{"formula": "2H-niobium(IV) sulfide", "xc": "HSE06", "computed lowest direct bandgap [eV]": 0.63}
{"formula": "amorphous Si25Te50Se25", "xc": "r²SCAN+rVV10", "remark": "a learned potential made the glass", "constant-volume specific heat (harmonic approximation, 500 K) [kJ/(kg K)]": 0.267, "constant-volume specific heat (harmonic approximation, 600 K) [kJ/(kg K)]": 0.270}
{"formula": "Ge3Se2I2", "sg": "C2/m", "xc": "r²SCAN+rVV10", "computed lowest direct bandgap [eV]": 0.91, "computed band gap in the presence of spin-orbit coupling [eV]": 0.81}
{"formula": "Ag2GeTe2Se", "sg": "Cmc2_1, No. 36", "xc": "HSE06 + spin-orbit coupling", "intrinsic Seebeck coefficient at 300 K [μV K⁻¹]": -690, "intrinsic Seebeck coefficient at 600 K [μV K⁻¹]": -330, "intrinsic Seebeck coefficient at 900 K [μV K⁻¹]": -202}
{"formula": "RaAlInTe4", "sg": "I222", "case": "-2.4% uniaxial strain along [100]", "xc": "PBEsol", "wavenumber of the lowest-lying optical phonon at the Brillouin zone centre (negative if imaginary) [cm^-1]": 18.79}
{"formula": "Sc2Nb", "sg": "C2/m, No. 12", "xc": "r2SCAN", "reflectivity (450 nm) [%]": 58, "reflectivity (550 nm) [%]": 60, "reflectivity (633 nm) [%]": 60, "reflectivity (650 nm) [%]": 60}
{"formula": "Rb3(AsF6)Cl2", "sg": "C2/m, No. 12", "xc": "r2SCAN", "average electron effective mass [m0]": 1.10}
{"formula": "Ti4Mn3Cu", "sg": "P4/mmm, No. 123", "xc": "r2SCAN", "Ti–Mn nearest-neighbor distance [angstrom]": 2.54, "Ti–Cu nearest-neighbor distance [angstrom]": 2.67}